Computed values

tetragonal Sn(100)/rhombohedral BaTiO₃(11-20) interface / r2SCAN+rVV10 / minimum atom–atom distance between film and substrate 2.14 Å / interface dipole potential 0.618 eV
ordered ZnSn₀.₅Ge₀.₅N₂ (space group Pmn2₁), p-type carriers / r2SCAN with spin–orbit coupling (remark: The undoped crystal's own electrons and holes change the coefficient by 10 μV/K or more up to 10¹⁸ per cm³ at 900 K, and the second set's often at heavier doping and lower temperature too. Those values hang on the gap, and on giving electrons and holes the same relaxation time. r2SCAN usually makes a gap too narrow. HSE06 gives these bands a gap of 1.94 eV) / thermoelectric power at 600 K and a carrier density of 1e+18 cm⁻³ 638 μV K⁻¹ / thermoelectric power at 600 K and a carrier density of 1e+19 cm⁻³ 441 μV K⁻¹ / thermoelectric power at 600 K and a carrier density of 1e+20 cm⁻³ 253 μV K⁻¹ / thermoelectric power at 600 K and a carrier density of 1e+21 cm⁻³ 124 μV K⁻¹
Ca2PdIn3 (space group Pmm2) / DFT-r2SCAN / reflectivity (450 nm) 49 % / reflectivity (550 nm) 65 % / reflectivity (633 nm) 59 % / reflectivity (650 nm) 57 %
BiLaBa(100) (space group I4/mmm), film thickness 9.9 Å / r2SCAN+D4+SOC / work function φ 2.4 eV
Ga₂Au₂Pd₃ (space group C2/m) / DFT-r2SCAN / N(EF) with SOC 0.34 per eV per atom
Au2O(SeO3)2 (space group Pba2) / r2SCAN+rVV10 and r2SCAN / frequency of the strongest Raman-active phonon 474 cm⁻¹ / percent area of the most intense Raman band 26 / differential Raman cross section per unit volume of the strongest line 850 ×10⁻⁹ per cm per sr / Raman efficiency (total) 3300 ×10⁻⁹ per cm per sr / average electronic contribution to the dielectric constant 5.09
zinc-blende magnesium selenide (space group F-43m) / DFT-r2SCAN / thermal-expansion term (dE_g/dT)_TE at 300 K -0.08 meV/K / band gap shift due to zero-point lattice expansion -26 meV / band gap shift at 300 K due to zero-point and thermal lattice expansion -34 meV
TiBa₂OF₆ (space group Cc) / DFT-r2SCAN / rigidity modulus 30 GPa / elastic modulus 77 GPa
NiNd₂O₄ (space group P4₂/ncm) / r2SCAN+U / mean net atomic charge of Nd from Bader analysis 2.15 e / mean net atomic charge of Ni from Bader analysis 1.26 e / mean net atomic charge of O from Bader analysis -1.39 e
Zn₂TiO₄ (zinc orthotitanate) (space group P4₃22) / TASK / calculated band-gap energy 3.2 eV; vs expt.: Zn2TiO4 (cubic inverse spinel, Fd-3m): optical gap = 3.44 eV (direct Tauc plot, phase assigned within multiphase powder, diffuse reflectance Tauc plot)
MgHfZnGa (space group Pmmm), on the lattice of MgTiZnGa / DFT-r2SCAN / lowest zone-center optical phonon frequency (negative if imaginary) 134.1 cm⁻¹
Ga₃CuTi₄ (space group P4/mmm) / DFT-r2SCAN / electric field gradient Vzz at Cu -3.57 ×10²¹ V/m² / EFG asymmetry (Cu) 0.06 / magnitude of CQ(Cu) 19.0 MHz / highest NQR transition frequency for Cu 9.49 MHz
cubic Au(110)/orthorhombic CaB₂O₄(001) interface / r2SCAN+rVV10 / minimum atom–atom distance between film and substrate 2.48 Å / interface dipole potential 1.05 eV
K2SrZn2O4 (space group C2/m), at 300 K / DFT-r2SCAN / cubic anharmonicity of the forces at classical thermal amplitudes as a percentage of the harmonic term 23 / % of heat-carrying phonon scattering from 4ph processes 13 / coherence contribution to lattice thermal conductivity in percent 12
P-3m1 Nd2O2S(0001) on P42/nmc HfO2(100) / r2SCAN+rVV10 with HSE06 band edges (remark: 4f levels left out) / Ev(Nd₂O₂S) - Ev(HfO₂) 1.08 eV / Ec(Nd₂O₂S) - Ec(HfO₂) -1.33 eV
IrMgBa₂O₆ (space group Fm-3m) / DFT-HSE06 / magnetic moment 0.0 μB per atom
Bi₂O₆C₄ (space group C2/m) / r2SCAN+rVV10 / bulk modulus B0 48 GPa
C₁₁H₁₅BO₃ (space group P-1) / r2SCAN+rVV10 / electric field gradient Vzz at B 3.08 ×10²¹ V/m² / EFG asymmetry (B) 0.41 / magnitude of CQ(B) 3.02 MHz / highest NQR transition frequency for B 1.55 MHz
diamond-cubic germanium (space group Fd-3m), Se substitutional, defect formation energy minimized over growth conditions / r2SCAN with HSE06 band edges (remark: further charges may be stable) / energy of formation for net charge +2 with the electron chemical potential at the VBM 1.40 eV / energy of formation for net charge +1 with the electron chemical potential at the VBM 1.52 eV / energy of formation for net charge 0 with the electron chemical potential at the VBM 2.02 eV
ZnV₂O₆H₂ (space group Pnma), ion: Cu, by: interstitial, directions: 1 / a learned potential (on structures that it relaxed and DFT didn't) / copper interstitial migration energy along the most favorable pathway (machine-learning potential) 0.91 eV
Ag₂Se₂O₇ (space group P-1) / r2SCAN shifted to the HSE06 gap / principal index of refraction at λ = 589 nm with vibration direction 50° from c 1.97 / refractive index at 589 nm for light polarized at 25° to b 1.98 / refractive index at 589 nm for light polarized almost perpendicular to the bc plane 1.99
Au₅La₄Ca (space group P4/mmm) / DFT-r2SCAN / N(EF) with SOC 0.68 per eV per atom
Pd₅Ti₃ (space group P4/mmm), (110) biaxial strain, ε = +1.6% / r2SCAN+D3(BJ)-ATM / calculated band-gap energy 0.0 eV
TiHf₂Si₂(001) (space group P4/mbm) / DFT-r2SCAN (remark: on the Hf side of (001), nearest to Hf) / H₂O dissociation barrier relative to the adsorbed molecule at the r2SCAN level 0.18 eV / r2SCAN transition-state energy for H₂O dissociation -0.907 eV
MnCs₂Cl₂F₂ (space group I4/mmm) / r2SCAN+U+rVV10 / cell volume per atom 25 Å3/atom
H₆O₂ZrF₆ (space group C2/c), p-type carriers / r2SCAN with spin–orbit coupling (remark: The holes are so heavy that they may hop rather than move in bands, which the calculation assumes) / thermoelectric power at 600 K and a carrier density of 1e+18 cm⁻³ 869 μV K⁻¹ / thermoelectric power at 600 K and a carrier density of 1e+19 cm⁻³ 671 μV K⁻¹ / thermoelectric power at 600 K and a carrier density of 1e+20 cm⁻³ 472 μV K⁻¹ / thermoelectric power at 600 K and a carrier density of 1e+21 cm⁻³ 271 μV K⁻¹
C₂H₄N₆O₄ (space group P-1) / r2SCAN+rVV10 / ΔHf -0.1 eV atom⁻¹
AtI (astatine iodide) (space group Cmcm) / r2SCAN+rVV10 / energy above the hull (EAH) 0.0 meV per atom / mass density 6.38 g/cm³ / spin-orbit-corrected formation energy per atom -0.086 eV atom⁻¹
TlSbP₂S₆ (space group P2₁) / r2SCAN+rVV10 / cell volume per atom 24 Å3/atom
In2AlBAs4 (space group Amm2) / DFT-HSE06 / lowest zone-center optical phonon frequency (negative if imaginary) 48.96 cm⁻¹
MgAuPd₂ (space group P4₂/mmc) / PET-OMat-S (machine-learned potential) / cell volume per atom 16 Å3/atom
alpha-quartz SiO2 (space group P3221), Ga on Si's site next to Sn on Si's site / DFT-r2SCAN (remark: some electrons of Ga_Si–Sn_Si(-2) may be the host's own) / binding energy of the complex for (Ga(Si)-Sn(Si))[-2] from Ga(Si)[-1] + Sn(Si)[-1] (positive if bound) -0.99 eV